trigonal HfLiNaBr6 (P-31c) by r2SCAN+rVV10 → energy above hull 8 meV/atom, cohesive energy 3.71 eV/atom, density 4.52 g/cm³, formation energy with spin-orbit coupling -1.669 eV/atom
monoclinic URh2Tl2S6 (C2/m) by DFT (r2SCAN) → energy above hull 30 meV/atom, cohesive energy 4.38 eV/atom, density 6.80 g/cm³, formation energy with spin-orbit coupling -0.880 eV/atom
InTaOBr2Cl2 (C2) by r2SCAN+rVV10 → energy above hull 35 meV/atom, cohesive energy 4.37 eV/atom, density 5.13 g/cm³, formation energy with spin-orbit coupling -1.594 eV/atom
MnPS3 (P21/c) by DFT (r2SCAN) → energy above hull 40 meV/atom, cohesive energy 3.72 eV/atom, density 2.89 g/cm³
triclinic C17H13ClN4O (P-1) by r2SCAN+rVV10 → energy above hull 275 meV/atom, cohesive energy 5.17 eV/atom, density 1.50 g/cm³
orthorhombic PaLiRbSe3 (Cmcm) by r2SCAN+rVV10 → energy above hull 0.0 meV/atom, cohesive energy 4.53 eV/atom, density 5.42 g/cm³, formation energy with spin-orbit coupling -1.621 eV/atom
TlIrIO6 (P312) by DFT (r2SCAN) → energy above hull 102 meV/atom, cohesive energy 3.62 eV/atom, density 7.00 g/cm³, formation energy with spin-orbit coupling -0.540 eV/atom
monoclinic MoErO4Cl (C2/m) by DFT (r2SCAN) (remark: 4f levels left out) → energy above hull 0.0 meV/atom, density 5.11 g/cm³
Cu4BrCl5 (Pmmn) by DFT (r2SCAN) → energy above hull 16 meV/atom, cohesive energy 2.99 eV/atom, density 3.99 g/cm³
monoclinic V3FeO8 (C2) by r2SCAN+U → energy above hull 91 meV/atom, density 2.07 g/cm³
tetragonal Pu2SrCs2O7 (I4/mmm) by DFT (r2SCAN) → energy above hull 24 meV/atom, cohesive energy 5.27 eV/atom, density 7.17 g/cm³
triclinic TcFeF6 (P-1) by r2SCAN+U → energy above hull 0.0 meV/atom, density 4.23 g/cm³